Simulation summary

Ag2Pb5Cl12 [C2/m] | r2SCAN+rVV10 | ⟨V_Bader⟩(Ag) 18.9 Å3 | ⟨V_Bader⟩(Pb) 24.3 Å3 | ⟨V_Bader⟩(Cl) 30.2 Å3
monoclinic BiF5Mg [C2/c] | DFT (r2SCAN) | ⟨V_Bader⟩(Bi) 17.0 Å3 | ⟨V_Bader⟩(Mg) 4.5 Å3 | ⟨V_Bader⟩(F) 16.5 Å3
hexagonal IrNi3 [P63/mmc] | DFT (r2SCAN) | ⟨V_Bader⟩(Ni) 10.1 Å3 | ⟨V_Bader⟩(Ir) 16.2 Å3
monoclinic SSe2Tl6 [C2/m] | r2SCAN+rVV10 | ⟨V_Bader⟩(Tl) 30.0 Å3 | ⟨V_Bader⟩(Se) 31.8 Å3 | ⟨V_Bader⟩(S) 27.8 Å3
triclinic Au2BaSSe3Si [P1] | r2SCAN+rVV10 | ⟨V_Bader⟩(Ba) 28.4 Å3 | ⟨V_Bader⟩(Au) 26.7 Å3 | ⟨V_Bader⟩(Si) 7.8 Å3 | ⟨V_Bader⟩(Se) 30.7 Å3 | ⟨V_Bader⟩(S) 27.9 Å3
tetragonal Ba2Ga3MnPt4 [P-4m2] | DFT (r2SCAN) | ⟨V_Bader⟩(Ba) 24.0 Å3 | ⟨V_Bader⟩(Mn) 13.9 Å3 | ⟨V_Bader⟩(Pt) 25.9 Å3 | ⟨V_Bader⟩(Ga) 15.2 Å3
monoclinic Cl6Cs3P [P21/c] | r2SCAN+rVV10 | ⟨V_Bader⟩(Cs) 38.8 Å3 | ⟨V_Bader⟩(P) 12.4 Å3 | ⟨V_Bader⟩(Cl) 33.8 Å3
RbY(SO4)2 [P2/c] | DFT (r2SCAN) | ⟨V_Bader⟩(Rb) 26.4 Å3 | ⟨V_Bader⟩(Y) 12.0 Å3 | ⟨V_Bader⟩(S) 3.5 Å3 | ⟨V_Bader⟩(O) 16.0 Å3
orthorhombic CaCu2O3 [Pmmn] | DFT (r2SCAN) | ⟨V_Bader⟩(Ca) 11.5 Å3 | ⟨V_Bader⟩(Cu) 11.5 Å3 | ⟨V_Bader⟩(O) 12.8 Å3
CoNi2ZnN [P4/mmm] | DFT (r2SCAN) | ⟨V_Bader⟩(Co) 10.5 Å3 | ⟨V_Bader⟩(Ni) 10.7 Å3 | ⟨V_Bader⟩(Zn) 12.3 Å3 | ⟨V_Bader⟩(N) 7.7 Å3
Cu3Mo2O8(OH)2 [P21/c] | r2SCAN+U | ⟨V_Bader⟩(Cu) 9.3 Å3 | ⟨V_Bader⟩(Mo) 11.2 Å3 | ⟨V_Bader⟩(O) 15.4 Å3 | ⟨V_Bader⟩(H) 2.0 Å3
tetragonal AgRu4Ti5 [P4/mmm] | DFT (r2SCAN) | ⟨V_Bader⟩(Ti) 9.6 Å3 | ⟨V_Bader⟩(Ru) 20.1 Å3 | ⟨V_Bader⟩(Ag) 21.5 Å3
orthorhombic GaMgSc3 [Cmcm] | DFT (r2SCAN) | ⟨V_Bader⟩(Sc) 16.3 Å3 | ⟨V_Bader⟩(Mg) 15.8 Å3 | ⟨V_Bader⟩(Ga) 39.0 Å3
orthorhombic GdMnS3Tl [Cmcm] | r2SCAN+rVV10 | ⟨V_Bader⟩(Tl) 30.0 Å3 | ⟨V_Bader⟩(Gd) 16.5 Å3 | ⟨V_Bader⟩(Mn) 12.6 Å3 | ⟨V_Bader⟩(S) 29.8 Å3
cubic KNa2Sb [Fm-3m] | r2SCAN+rVV10 | ⟨V_Bader⟩(K) 22.9 Å3 | ⟨V_Bader⟩(Na) 11.0 Å3 | ⟨V_Bader⟩(Sb) 67.9 Å3
tetragonal Au2PdZn [P4/mmm] | DFT (r2SCAN) | ⟨V_Bader⟩(Pd) 15.8 Å3 | ⟨V_Bader⟩(Au) 18.0 Å3 | ⟨V_Bader⟩(Zn) 11.3 Å3
monoclinic Co2HfSb2Zr [Pm] | DFT (r2SCAN) | ⟨V_Bader⟩(Hf) 14.6 Å3 | ⟨V_Bader⟩(Zr) 14.5 Å3 | ⟨V_Bader⟩(Co) 15.7 Å3 | ⟨V_Bader⟩(Sb) 25.1 Å3
PtAuSn6 [C2/m] | DFT (r2SCAN) | ⟨V_Bader⟩(Pt) 26.0 Å3 | ⟨V_Bader⟩(Au) 26.9 Å3 | ⟨V_Bader⟩(Sn) 27.0 Å3
tetragonal Mn5Nb4Ti [P4/mmm] | DFT (r2SCAN) | ⟨V_Bader⟩(Ti) 10.1 Å3 | ⟨V_Bader⟩(Nb) 14.2 Å3 | ⟨V_Bader⟩(Mn) 14.6 Å3
WIr2 [Cmcm] | DFT (r2SCAN) | ⟨V_Bader⟩(W) 12.6 Å3 | ⟨V_Bader⟩(Ir) 15.7 Å3
orthorhombic CuC2O4·3H2O [Pcca] | r2SCAN+U+rVV10 | ⟨V_Bader⟩(Cu) 9.4 Å3 | ⟨V_Bader⟩(H) 1.7 Å3 | ⟨V_Bader⟩(C) 4.4 Å3 | ⟨V_Bader⟩(O) 16.2 Å3
trigonal Br6CsCuTc [P312] | r2SCAN+rVV10 | ⟨V_Bader⟩(Cs) 39.3 Å3 | ⟨V_Bader⟩(Cu) 12.5 Å3 | ⟨V_Bader⟩(Tc) 14.0 Å3 | ⟨V_Bader⟩(Br) 35.1 Å3
orthorhombic BeGaI3 [Ama2] | r2SCAN+rVV10 | ⟨V_Bader⟩(Be) 2.8 Å3 | ⟨V_Bader⟩(Ga) 27.2 Å3 | ⟨V_Bader⟩(I) 47.7 Å3
Cs3AgPb4 [Pmmn] | DFT (r2SCAN) | ⟨V_Bader⟩(Cs) 45.0 Å3 | ⟨V_Bader⟩(Ag) 30.8 Å3 | ⟨V_Bader⟩(Pb) 48.6 Å3
monoclinic Cs2S4Te [C2/m] | r2SCAN+rVV10 | ⟨V_Bader⟩(Cs) 37.0 Å3 | ⟨V_Bader⟩(Te) 34.4 Å3 | ⟨V_Bader⟩(S) 29.0 Å3
hexagonal Al3Sc5Sr [P63/mcm] | DFT (r2SCAN) | ⟨V_Bader⟩(Sc) 15.0 Å3 | ⟨V_Bader⟩(Sr) 19.2 Å3 | ⟨V_Bader⟩(Al) 37.9 Å3
orthorhombic Bi2Cs2KTl [Ibam] | r2SCAN+rVV10 | ⟨V_Bader⟩(Cs) 45.6 Å3 | ⟨V_Bader⟩(K) 23.4 Å3 | ⟨V_Bader⟩(Tl) 31.6 Å3 | ⟨V_Bader⟩(Bi) 59.8 Å3
Ba2AsN2 [C2/m] | r2SCAN+rVV10 | ⟨V_Bader⟩(Ba) 28.7 Å3 | ⟨V_Bader⟩(As) 45.6 Å3 | ⟨V_Bader⟩(N) 16.4 Å3
orthorhombic GaSe4Y6 [Cmcm] | r2SCAN+rVV10 | ⟨V_Bader⟩(Y) 18.5 Å3 | ⟨V_Bader⟩(Ga) 39.0 Å3 | ⟨V_Bader⟩(Se) 30.9 Å3
monoclinic Ag4Rb2S3 [C2/m] | DFT (r2SCAN) | ⟨V_Bader⟩(Rb) 27.5 Å3 | ⟨V_Bader⟩(Ag) 19.7 Å3 | ⟨V_Bader⟩(S) 28.2 Å3
triclinic C15H13Cl2N3O5Pt [P-1] | r2SCAN+rVV10 | ⟨V_Bader⟩(N) 10.6 Å3 | ⟨V_Bader⟩(H) 5.3 Å3 | ⟨V_Bader⟩(Pt) 18.4 Å3 | ⟨V_Bader⟩(C) 10.3 Å3 | ⟨V_Bader⟩(O) 18.4 Å3 | ⟨V_Bader⟩(Cl) 17.7 Å3
hexagonal C40 titanium disilicide | DFT (r2SCAN) | ⟨V_Bader⟩(Ti) 9.7 Å3 | ⟨V_Bader⟩(Si) 16.1 Å3